Calculated properties

[r²SCAN] La₄PdGa (space group C2/c): ⟨V_Bader⟩(La) = 29.2 Å3, ⟨V_Bader⟩(Pd) = 26.4 Å3, ⟨V_Bader⟩(Ga) = 32.6 Å3
[r2SCAN+U+rVV10] AlTiSe₃ (space group P2₁2₁2₁): ΔH_f = -1.11 eV per atom
[r2SCAN with HSE06 band edges] chalcopyrite AgGaSe₂, point defect Si_Ga, optimal growth conditions for forming the defect (remark: further charges may be stable): formation energy (E_F = E_g/2) = 0.31 eV
[r2SCAN+rVV10] ordered AgInTe₁.₅Se₀.₅ (space group C2): elastic modulus c44 = 18.6 GPa, elastic modulus c55 = 11.9 GPa, elastic modulus c66 = 19.8 GPa, elastic modulus c15 = -5.7 GPa, elastic modulus c25 = 0.7 GPa, elastic modulus c35 = 5.1 GPa
[r2SCAN+rVV10] BaO (100) on a ZnSnP₂ (100) substrate: work of separation W_sep = 0.635 J m⁻², shortest film–substrate distance = 1.67 Å, interface dipole potential = -3.32 eV
[HSE06] K₂AgSb₃O₉ (space group Pn3̄), point defect Oᵢ (remark: further charges may be stable): (+/-) transition level above the valence band = 1.11 eV, (+/-) transition level below the conduction band = 1.80 eV
[r²SCAN] Heusler TiPd2Al (space group Fm-3m): volume per atom = 15.0 Å³ per atom
[r²SCAN] Ti₄IrZn (space group C2/m): calculated band gap = 0.00 eV
[r²SCAN] Mg4HgS5 (space group R3m): electronic band gap at the r2SCAN level without SOC = 1.72 eV
[r2SCAN with HSE06's shift] amorphous Si70Ca24B6 oxynitride with 16% N (remark: a learned potential made the glass): calculated Tauc optical gap = 5.77 eV, refractive index at a wavelength of 633 nm = 1.615
[r2SCAN with HSE06 band edges] AgCuIn₂S₄ (space group I4̄2m), point defect Sᵢ, optimal growth conditions for forming the defect (remark: further charges may be stable): formation energy (E_F = E_g/2) = 1.73 eV
[WC] NiAuAgIn₂ (space group P3m1) (remark: doubtful: it includes the strain energy of another functional's geometry): ΔH_f = -0.07 eV per atom